{"compound": "full-Heusler Rh₂MnGe", "method": "r²SCAN", "cell volume V [Å³]": 220.0, "number of atoms in the cell": 16, "volume per atom [Å³]": 13.75}